Simulation summary

monoclinic ordered Hf$_{1.5}$Zr$_{0.5}$V$_2$C$_3$N (space group Pm, No. 6)
functional: PBEsol+DMFT
electronic heat capacity coefficient γ: 7.344 mJ/(mol K²)

orthorhombic Ba$_2$Cu$_6$O$_{13}$Sr$_2$Y$_2$ (space group Fmm2, No. 42)
functional: r²SCAN
isochoric heat capacity (50 K): 115 J/(mol K)
isochoric heat capacity (100 K): 278 J/(mol K)
isochoric heat capacity (200 K): 450 J/(mol K)
isochoric heat capacity (298 K): 525 J/(mol K)
isochoric heat capacity (600 K): 595 J/(mol K)
isochoric heat capacity (1000 K): 612 J/(mol K)